{"formula": "Fe2KAs2", "sg": "I4/mmm", "xc": "DFT-PBE", "unit-cell volume (Z = 2) [Å³]": 199.0, "volume per atom [Å³]": 19.90}
{"formula": "Co5FeO8", "sg": "R-3m", "xc": "PBE+U", "unit-cell volume (hexagonal axes) [Å³]": 418.3, "number of atoms in the cell": 42, "volume per atom [Å³]": 9.960}
{"formula": "Al3PAs2", "sg": "Imm2", "xc": "GFN1-xTB (tight binding)", "unit-cell volume (Z = 2) [Å³]": 258.0, "volume per atom [Å³]": 21.50}
{"formula": "fcc Sn", "xc": "GFN1-xTB (tight binding)", "unit-cell volume (4 atoms) [Å³]": 80.65}